Computed values

1. PrRhBr (P-3m1): r2SCAN unit-cell volume (Z = 2) 174.0 Å³